DFT results

Within r2SCAN with HSE06 band edges, a Ca-on-La antisite in LaCOB in #8 (in the growth that favours it most) (remark: further charges may be stable) is found to have an E_f(q = 0, EF = E_VBM) of 1.18 eV and an E_f(q = -1, EF = E_VBM) of 2.54 eV.
Within r2SCAN with HSE06 band edges, an interstitial H atom in SnCdCu2Se3S in #8 (in the growth that favours it most) is found to have an E_f(q = +1, EF = E_VBM) of 0.89 eV, an E_f(q = 0, EF = E_VBM) of 1.62 eV and an E_f(q = -1, EF = E_VBM) of 2.75 eV.